First-principles data

PBEsol predicts that indium lead iodide (In4PbI6) (Pbam) has a unit cell volume of 804.1 Å³, a number of atoms in the cell of 22 and a volume per atom of 36.55 Å³.

optB88-vdW predicts that intermetallic Ta3W2Ru (P4/mmm) has a unit cell volume (Z = 1) of 99.74 Å³.

LAK predicts that L21 MnFe2Ga (Fm-3m) (remark: not the ground state) has a unit cell volume (16 atoms) of 218.8 Å³ and a volume per atom of 13.68 Å³.

HSE06+D3 predicts that enargite-type Cu3PS4 has a unit cell volume of 268.2 Å³ and a number of atoms in the cell of 16.